DFT results

Q: What does r2SCAN give for hexagonal LuZn3N3 in P63/mmc, #194?
A: The DOS effective mass m_d* of the conduction band is 0.14 m_e, the conduction band effective density of states N_c at 300 K is 1.3e+18 cm^-3, the gap to the next-higher conduction band is 1.09 eV, the effective mass (holes) is 0.82 m_e, the density of states effective mass of holes is 1.5 m_e and the effective density of states in the valence band at 300 K is 4.7e+19 cm^-3.

Q: What does r2SCAN give for monoclinic Zn4SiO6 in P21, #4?
A: The E_form is -2.01 eV/atom.

Task: estimate the r2SCAN result for orthorhombic Ni5AuAl6 in Cmmm, #65.
Answer: density of electronic states at ε_F 0.34 per eV per atom

Task: estimate the r2SCAN result for MnFeRhGe in F-43m (-2.4% biaxial strain in the (111) plane).
Answer: cell volume per atom 12.3 A^3/atom

Q: What does r2SCAN give for Lu2Cu2In in P4/mbm?
A: The hyperbolic spectral bandwidth Δ(ħω) is 0.00 eV and the mean interband ε″ (800–2500 nm) is 30.

Q: What does r2SCAN give for tetragonal La2MnCuN in P4/mmm, #123?
A: The mean interband ε″ (800–2500 nm) is 26.

Task: estimate the r2SCAN+rVV10 with HSE06 band edges result for P21/c La2SiO5(10-1) on I-42d CuBSe2(110).
Answer: band offset VBM(film) − VBM(substrate) -2.58 eV and band offset CBM(film) − CBM(substrate) 1.32 eV

Q: What does r2SCAN give for Al2TeO6 in P42/mnm (at 600 K)?
A: The third- to second-order force ratio F_3/F_2 in percent at classical thermal displacements is 16, the percent 4-phonon contribution to τ⁻¹ of heat-carrying phonons is 4 and the percentage of lattice thermal conductivity from wave-like tunnelling is 5.

Q: What does r2SCAN give for YNb2B6 in P6/mmm?
A: The plasma frequency ω_p is 5.93 eV, the rms electron group velocity at E_F is 7.77 ×10⁵ m/s, the figure of merit ρ_0λ is 11.2 ×10⁻¹⁶ Ω m², the lowest Drude plasma frequency is 5.64 eV, the plasma frequency along the direction where it is highest is 6.07 eV and the best-axis ρλ is 10.9 ×10⁻¹⁶ Ω m².

Task: estimate the r2SCAN result for orthorhombic CaV4O10 in Aem2, #39.
Answer: shortest V–O distance 1.58 Å and shortest Ca–O distance 2.34 Å

Task: estimate the r2SCAN result for InAlN2 in Pmc21.
Answer: Fröhlich α (electrons) 0.482, conduction-band polaron binding energy 41 meV, electron polaron effective mass 0.22 m_e, hole Fröhlich coupling constant 1.28, polaron binding energy for holes 111 meV and hole effective mass including the polaron correction 1.6 m_e

Task: estimate the r2SCAN result for triclinic NiHf3O8 in P1, #1.
Answer: E_form -2.96 eV/atom